| crystal | space group | method | result |
|---|---|---|---|
| Nb₈C₅N | Cmmm | PET-OMat-S (machine-learned potential) | cell volume (28 atoms) 355.7 Å³; volume per atom 12.71 Å³ |
| Pt₃NiGe₂Si₂ | Pm | vdW-DF-cx | cell volume (Z = 1) 121.3 Å³; volume per atom 15.16 Å³ |
| PaNiOs | Imma | r2SCAN meta-GGA | cell volume 195.1 Å³; number of atoms in the cell 12 |
| Ti4Ag3Hg | I4/mmm | MACE-MPA-0 (machine-learned potential) | cell volume (Z = 2) 280.5 Å³ |
| InLiO | P4/mmm | DFT (PBEsol) | cell volume (3 atoms) 39.69 Å³ |
| Hf₃ZrMo₆Cr₂ | R3m | BEEF-vdW | cell volume (hexagonal axes) 626.9 Å³; number of atoms in the cell 36 |
| InS | Cmcm | CHGNet 0.3.0 (machine-learned potential) | cell volume (Z = 4) 197.5 Å³; volume per atom 24.68 Å³ |
| WSnS₂Se₂ | P6̄m2 | r2SCAN+D3(BJ) | cell volume (Z = 1) 129.4 Å³; volume per atom 21.56 Å³ |
| PtPdSi2 | P21/m | DFT (PBE) | cell volume 121.8 Å³; number of atoms in the cell 8; volume per atom 15.22 Å³ |
| Co₃Ni₃In₂ | R3m | r2SCAN meta-GGA | cell volume (hexagonal axes, Z = 3) 314.4 Å³ |
| K2CdGeO4 | I-4 | r2SCANh | cell volume (16 atoms) 263.7 Å³ |
| RhZrTe₄ | P3̄m1 | r2SCAN+rVV10 | cell volume 164.3 Å³; number of formula units Z 1 |
| Sc₂NiZn | Cmmm | HSE06 hybrid DFT | cell volume 138.2 Å³; number of formula units Z 2 |
| LiO | P6̄m2 | DFT (PBEsol) | cell volume 32.77 Å³; number of atoms in the cell 4 |
| Cs₂CdTiTe₄ | I4̄2m | r2SCAN meta-GGA | cell volume (16 atoms) 628.5 Å³ |
| NaNCO | R3m | PET-OMat-S (machine-learned potential) | cell volume (hexagonal axes) 177.9 Å³; number of atoms in the cell 12 |